DFT results

## hexagonal ZrPt3 [P63/mmc]
DFT (r2SCAN) results
ρ_calc: 17.25 g/cm^3
decomposition energy (negative if stable): -135 meV atom⁻¹
cohesive energy (E_coh): 6.80 eV atom⁻¹
density of states at the Fermi level: 0.14 per eV per atom